Computed values

compound  symmetry  method  result
AlScN$_2$  R$\bar{3}$m, rhombohedral  r2SCAN meta-GGA  unit cell volume (hexagonal axes) 236.4 Å³; number of formula units Z 6
FeB-type NiY  -  r2SCAN meta-GGA  unit cell volume 161.0 Å³; number of formula units Z 4
MoCrCl$_6$  P$\bar{6}$2m, hexagonal  r2SCAN+U  unit cell volume 428.2 Å³; number of formula units Z 2
GaMoB  Cmcm, orthorhombic  r2SCAN meta-GGA  unit cell volume (Z = 4) 139.2 Å³
aluminum thiophosphate  I$\bar{4}$, tetragonal  r2SCAN meta-GGA  unit cell volume (Z = 2) 272.2 Å³
ZrOs3B2  P6/mmm  DFT (PBEsol)  unit cell volume (Z = 1) 76.17 Å³; volume per atom 12.70 Å³
Tl$_2$La  P6$_3$/mmc, hexagonal  DFT (PBEsol)  unit cell volume 171.0 Å³; number of atoms in the cell 6
Bi$_2$Te$_2$Se  Immm, orthorhombic  vdW-DF3-opt2  unit cell volume (Z = 2) 336.3 Å³; volume per atom 33.63 Å³